First-principles data

Calculations on SrWON$_{2}$ (Pca2$_{1}$) (T = 300 K) with r2SCAN yield a κ$_{lat}$ of 5.8 W/mK, a lattice thermal conductivity without isotope scattering of 5.8 W/mK, a lattice thermal conductivity of a polycrystal with 100 nm grains of 4.5 W/mK, a thermal diffusivity of the lattice of 2.4 mm²/s, an isochoric heat capacity per unit volume of 2.45 MJ/(m³ K) and a specific-heat-weighted anharmonic phonon linewidth in percent of frequency of 1.6.

Calculations on ScAlSi$_{2}$ (P-3m1) with PET-OMat-S (machine-learned potential) yield a heat of formation of -0.33 eV per atom.

With r2SCAN, we obtain for La15InSi24O72 (P1) a V/N of 14.3 Å³ per atom.

With r2SCAN with HSE06 band edges, we obtain for Al on Ge's site in kyanite-type Al2GeO5 (P-1) (site 2i at 0.31 0.29 0.67) (remark: further charges may be stable) a no. of unpaired e⁻ (charge 0) of 1 and a no. of unpaired e⁻ (charge -1) of 0.00.

Calculations on TiMo$_{2}$Si$_{2}$C$_{5}$ (R3m) (under biaxial strain of +2% in the (0001) plane) with LDA yield a V/N of 11.8 Å³ per atom.

With r2SCAN, we obtain for Na$_{3}$Lu(CO$_{3}$)$_{3}$ (Ama2) a m$_{e}$* along b of 0.72 m0, an electron m* (∥ c) of 0.75 m0 and an electron mass parallel to the a-axis of 0.91 m0.

Calculations on Cs2PbSn2S4 (C2/m) with r2SCAN + spin-orbit coupling yield a valence-band spin splitting of 0.00 meV, a spin-splitting parameter α of the valence band of 0.00 eV Å, a spin-splitting energy ΔE (CB) of 0.00 meV and a conduction-band spin-splitting constant α of 0.00 eV Å.

With r2SCAN+rVV10, we obtain for the 121Sb Mössbauer spectrum of Cs2Sn2Sb2Te (C2/m) an isomeric shift of Sb referred to InSb of -0.82 mm/s, a Sb quadrupole interaction eQV_zz of -5.37 mm/s, a principal component of the electric field gradient at the antimony site of 12.2 ×10²¹ V/m² and an EFG asymmetry parameter η at the Sb site of 0.57.

With AMSET without the carriers' screening of phonons (r2SCAN's bands fitted to HSE06's, with spin-orbit coupling), we obtain for lead disulfide (P-3m1) an n-type Seebeck coefficient S (10¹⁹ cm⁻³, 900 K, AMSET) of -435 μV/K and a polar optical phonon scattering rate of electrons in the pure crystal at 900 K of 125.6 per ps.

With r2SCAN, we obtain for BaSr$_{2}$Zn$_{3}$ (P4/mmm) an average QTAIM charge of Ba of 1.02 e, an average QTAIM charge of Sr of 1.23 e and an average QTAIM charge of Zn of -1.16 e.

Calculations on Ag$_{4}$SiP$_{8}$ (I4$_{1}$/a) with r2SCAN shifted to the HSE06 gap yield a computed energy difference ΔE (absorption onset minus band gap) of 0.31 eV, an optical absorption edge at 10 μm⁻¹ (direct transitions only) of 2.25 eV, a direct absorption coefficient at 589 nm of 5.0 per μm and a maximum theoretical PV efficiency for a 0.5-micrometer-thick absorber (direct absorption only) of 19.1 %.

Calculations on RbNaPbSe$_{2}$ (C2/m) with r2SCAN+rVV10 yield a selenium 4p band centre (filled states only, valence band top at zero) of -1.44 eV.